Crystal & Space group & Theory & Result \\
\hline
CaNb4Pd2 & Cmmm & DFT (r2SCAN) & volume 18.3 Å³/atom \\
Cu2MnZrS4 & I-42m & DFT (r2SCAN) & energy above hull 61 meV/atom; cohesive energy 4.56 eV/atom; density 4.10 g/cm³ \\